Simulation summary

Task: estimate the r2SCAN+rVV10 result for the 121Sb Mössbauer effect in BaPtSb in P6$_3$/mmc.
Answer: isomer shift against InSb (Sb) 1.49 mm/s, quadrupole coupling (Sb) 6.94 mm/s, field gradient Vzz (Sb) -15.8 ×10²¹ V/m² and field gradient's asymmetry (Sb) 0.00

Task: estimate the r2SCAN+rVV10 result for the 121Sb Mössbauer effect in ThBiSb in P4/nmm.
Answer: isomer shift against InSb (Sb) 0.85 mm/s, quadrupole coupling (Sb) -3.58 mm/s, field gradient Vzz (Sb) 8.16 ×10²¹ V/m² and field gradient's asymmetry (Sb) 0.00

Q: What does r2SCAN+rVV10 give for the 121Sb Mössbauer effect in Ba$_2$GeSbAs in P2$_1$/m?
A: The isomer shift against InSb (Sb) is -0.30 mm/s, the quadrupole coupling (Sb) is -12.24 mm/s, the field gradient Vzz (Sb) is 27.9 ×10²¹ V/m² and the field gradient's asymmetry (Sb) is 0.89.